DFT results

| Crystal | Space group | System | Method | Remark | Single-atom nitrogen binding energy in the host [eV] |
|---|---|---|---|---|---|
| TbRuGa3 | Pm-3m | interstitial N | DFT (r2SCAN) | sensitive to the k-mesh | 0.37 |